First-principles data

Task: estimate the r²SCAN+U+rVV10 result for Cl6 Cs1 Sn1 Ti1 (space group C2, no. 5).
Answer: unit cell volume 577.1 Å³ and number of formula units Z 2

Q: What does r2SCAN meta-GGA give for B1 Mn1 Re1 (space group P6_222, no. 180)?
A: The unit cell volume is 195.5 Å³ and the number of atoms in the cell is 18.

Task: estimate the PET-OMAD-S (machine-learned potential) result for Hf4MoGe3 (space group I4/mcm).
Answer: unit cell volume (Z = 4) 559.5 Å³

Task: estimate the B3LYP result for defect chalcopyrite zinc gallium sulfide.
Answer: volume of the conventional unit cell (14 atoms) 312.5 Å³

Q: What does SevenNet-0 (machine-learned potential) give for O5 Sn1 W1 (space group Pm, no. 6)?
A: The unit-cell volume (7 atoms) is 99.92 Å³.

Task: estimate the RPBE result for BiTaN2Cl2 (space group Cmmm).
Answer: unit cell volume 236.8 Å³ and number of atoms in the cell 12

Q: What does r²SCAN+U+rVV10 give for Ca4 Ni3 O12 (space group P-1, no. 2)?
A: The volume of the conventional unit cell is 225.2 Å³ and the number of formula units Z is 1.

Q: What does r2SCAN meta-GGA give for Ga6 Ni1 Ru1 Sr2 (space group C2/m, no. 12)?
A: The cell volume is 407.8 Å³ and the number of formula units Z is 2.

Q: What does GGA-PBEsol give for Ga3 Ge1 Sr4 (space group Pmm2, no. 25)?
A: The conventional cell volume is 237.0 Å³, the number of formula units Z is 1 and the volume per atom is 29.63 Å³.

Q: What does SevenNet-0 (machine-learned potential) give for Bi2 Hf1 Mg1 Ti2 (space group I4mm, no. 107)?
A: The conventional cell volume (12 atoms) is 279.2 Å³.

Q: What does PET-MAD-S 1.6 (machine-learned potential) give for Na2Mg2AsSb (space group P4mm)?
A: The conventional cell volume (6 atoms) is 149.3 Å³.

Task: estimate the r2SCAN meta-GGA result for cubic perovskite rubidium triiodoplumbate.
Answer: unit-cell volume (5 atoms) 254.3 Å³